[r2SCAN meta-GGA] Ga₂PtLi (Fm3̄m, cubic): ΔH_f = -0.65 eV per atom
[r2SCAN+rVV10] Zn₂Si₂AsP₃ (C2, monoclinic): ΔH_f = -0.36 eV per atom
[vdW-DF-cx] IrZrLiSi (F4̄3m, cubic): ΔH_f = -0.82 eV per atom
[DFT-LDA] Ti4MnPd3 (P4/mmm): ΔH_f = -0.54 eV per atom
[r2SCAN+U] NpPb₂RbBr₈ (P2/m, monoclinic): ΔH_f = -1.49 eV per atom
[r2SCAN+rVV10] Y₃N₂ (R3̄m, rhombohedral): ΔH_f = -1.60 eV per atom
[r2SCAN+rVV10] CrGeON (P4/nmm, tetragonal): ΔH_f = -0.68 eV per atom
[DFT (PBEsol)] Co3Ni (P63/mmc): ΔH_f = -0.03 eV per atom
[r2SCAN+U] NiKPO₄ (R3̄, rhombohedral): ΔH_f = -2.23 eV per atom
[r2SCAN+rVV10] YbLiFr₂Cl₆ (Fm3̄m, cubic): ΔH_f = -2.40 eV per atom
[r2SCAN meta-GGA] TiHfSi₂ (Pmn2₁, orthorhombic): ΔH_f = -0.82 eV per atom
[r2SCAN+rVV10] Mn₃As₂ (Ibam, orthorhombic): ΔH_f = -0.41 eV per atom
[MS-PBEl] NiNbTa (Ima2, orthorhombic): ΔH_f = -0.22 eV per atom
[PET-MAD-S 1.6 (machine-learned potential)] ZnBeTeSe (Cc, monoclinic): ΔH_f = -0.70 eV per atom
[HSE06 hybrid DFT] CsSc(SeO3)2 (Pnma): ΔH_f = -1.79 eV per atom
[DFT (PBEsol)] CuIrMo₃Ti₃ (R3, rhombohedral): ΔH_f = -0.28 eV per atom
[B3LYP] Zn₂GeS₄ (I4̄2m, tetragonal): ΔH_f = -0.73 eV per atom
[r2SCAN meta-GGA] ScMgCuS₃ (P2₁/m, monoclinic): ΔH_f = -1.45 eV per atom
[r2SCAN meta-GGA] Cs₃AgP₂O₈ (C2/m, monoclinic): ΔH_f = -2.02 eV per atom
[r2SCAN meta-GGA] Au4In3 (I4/mmm): ΔH_f = -0.17 eV per atom
[optB88-vdW] TiHf₂Te₆ (P3̄m1, trigonal) (remark: doubtful: it includes the strain energy of another functional's geometry): ΔH_f = -0.79 eV per atom
[HSE06 hybrid DFT] zinc-blende CuCl (F4̄3m, cubic): ΔH_f = -0.65 eV per atom; vs experimental value: formation enthalpy -134.7 kJ/mol (zincblende, 298 K)
[r2SCAN meta-GGA] AuAgTa (P4/nmm, tetragonal): ΔH_f = -0.10 eV per atom
[DFT (PBEsol)] GaPt₄Cd₃ (I4/mmm, tetragonal): ΔH_f = -0.39 eV per atom
[r2SCAN meta-GGA] Ag2ZnGeTe4 (I-4): ΔH_f = -0.22 eV per atom
[DFT (PBEsol)] Na₄K₃CsSe₂Te₂ (I4mm, tetragonal): ΔH_f = -1.03 eV per atom
[r2SCAN meta-GGA] TlBF₄ (Pnma, orthorhombic): ΔH_f = -2.83 eV per atom
[r2SCAN+U] Rb2CaNp3O12 (C2/m): ΔH_f = -2.70 eV per atom
[HSE06 hybrid DFT] Cu₂AuBa (R3̄m, rhombohedral): ΔH_f = -0.25 eV per atom
[PET-OMat-S (machine-learned potential)] PdNiSn (P21/m): ΔH_f = -0.34 eV per atom
[SOGGA11] W₃SiO₈ (C222, orthorhombic): ΔH_f = -1.64 eV per atom
[HSE06 hybrid DFT] NbLaSrBaO₆ (Cm, monoclinic): ΔH_f = -3.10 eV per atom